Simulation summary

crystal  space group  functional  result
tetragonal YZrSb  P4/nmm  r2SCAN+rVV10  ε″ (interband, 3 eV) 12; ε″ (interband, 5 eV) 8.2
tetragonal BaMg2AgGa  I4mm  r2SCAN  ε″ (interband, 0.5 eV) 43; ε″ (interband, 0.75 eV) 34; ε″ (interband, 1 eV) 40; ε″ (interband, 1.25 eV) 33; ε″ (interband, 1.5 eV) 28; ε″ (interband, 2 eV) 18